First-principles data

At the PBEsol level, niobia (space group #65) shows a volume of the unit cell of 193.2 Å³ and a number of formula units Z of 2.
At the r2SCAN level, LiSr₂Zn₂GaN₄ (space group #11) shows a volume of the unit cell of 264.6 Å³ and a number of atoms in the cell of 20.
At the PBEsol level, Ag₃SH₂ (space group #71) shows a volume of the unit cell (Z = 2) of 162.2 Å³.
According to MACE-MPA-0 (machine-learned potential), LuSc₃AlN₅ (space group #160) has a volume of the unit cell (hexagonal axes) of 338.0 Å³ and a number of formula units Z of 3.
According to r2SCAN, SnSi₄ (space group #44) has a volume of the unit cell of 452.7 Å³ and a number of formula units Z of 4.
At the r2SCAN level, Pt₂Cu₃Au₂ (space group #12) shows a volume of the unit cell of 202.2 Å³ and a number of formula units Z of 2.
According to PBE, NaYSeTe (space group #160) has a volume of the unit cell (hexagonal axes, 12 atoms) of 347.1 Å³.
According to r2SCANh, tausonite (strontium titanium oxide) has a volume of the unit cell (Z = 1) of 59.15 Å³.